{"compound": "TiTaGaAl", "space_group": "Pmmm", "method": "HISS", "lowest zone-centre optic mode frequency (negative when imaginary) [cm⁻¹]": 157.6}
{"compound": "WRh8(110)", "space_group": "I4/mmm", "system": "d_slab = 11.4 Å", "method": "GGA-PBEsol", "E_vac − E_F [eV]": 4.96}
{"compound": "Ga2Si2O7", "space_group": "P2_1/c", "system": "Mg at the Ga position (Mg_Ga)", "method": "HSE", "remark": "further charges may be stable", "acceptor ionization energy (0/−) [eV]": 1.40, "transition level ε(0/−) measured down from the CBM [eV]": 4.43}
{"compound": "HfFe4Pd", "space_group": "F-43m", "method": "GGA-PBEsol", "electronic density of states near the Fermi level (within about 0.4 eV) [states/eV per atom]": 1.027, "spin polarization P close to the Fermi level [%]": -23.38, "maximum site-projected spin moment [μB]": 1.942}
{"compound": "CsBe2GaF8", "space_group": "R-3m", "method": "r²SCAN", "NN Be–F separation [Å]": 1.48, "NN Ga–F separation [Å]": 1.88, "NN Cs–F separation [Å]": 3.12}
{"compound": "Ag2P3", "space_group": "C2/m", "system": "S at the P position (S_P), 8j site at (0.17, 0.38, 0.68)", "method": "r²SCAN with HSE06 band edges", "unpaired electron count at charge +1": 0.00, "unpaired electron count at charge 0": 1, "unpaired electron count at charge -1": 0.00}
{"compound": "ZnSn2O5", "space_group": "Cmcm", "system": "Fe at the Sn position (Fe_Sn), at the allowed chemical potentials that minimize its formation energy", "method": "r²SCAN with HSE06 band edges", "remark": "further charges may be stable", "formation energy for E_F in the middle of the band gap [eV]": 0.92}
{"compound": "Hf3Cu2Sn", "space_group": "Cmcm", "system": "non-spin-polarized", "method": "r²SCAN", "E_form [eV atom⁻¹]": -0.14}
{"compound": "Cs2Tl3Cl5", "space_group": "C2/m", "method": "r²SCAN+rVV10", "distance to the convex hull [meV per atom]": 52, "cohesion energy [eV atom⁻¹]": 3.13, "crystal density [g cm⁻³]": 4.92, "ΔH_f (incl. SOC) [eV atom⁻¹]": -1.561}
{"compound": "HfTa2TiSe8", "space_group": "Cm", "system": "freestanding sheet, layer count 2", "method": "r²SCAN+D3(BJ)", "cleavage energy E_cl [J/m^2]": 0.45}
{"compound": "Si5C3Ge2", "space_group": "I-4m2", "method": "GGA-PBEsol", "bulk modulus B [GPa]": 144}
{"compound": "Rh2Zn2Ga", "space_group": "P4/mbm", "method": "r²SCAN", "number of electrons in occupied 4p states per Ga atom": 2.3, "occupied Ga 4p band center relative to the Fermi level [eV]": -4.03}
{"compound": "SmCu2Ge2", "space_group": "I4/mmm", "method": "r²SCAN", "NN Cu–Ge separation [Å]": 2.43, "NN Sm–Ge separation [Å]": 3.15}
{"compound": "BiSb3Se6", "space_group": "P21/m", "method": "r²SCAN+rVV10", "E_form [eV atom⁻¹]": -0.30}
{"compound": "C19H9F6O3P", "space_group": "R-3c", "method": "HSE", "computed direct band gap [eV]": 2.57, "computed SOC-corrected band gap [eV]": 2.57}
{"compound": "Nb3Ni6Al2", "space_group": "Im-3m", "method": "r²SCAN", "interband imaginary permittivity ε″ at 3 eV": 16, "interband imaginary permittivity ε″ at 5 eV": 8.0}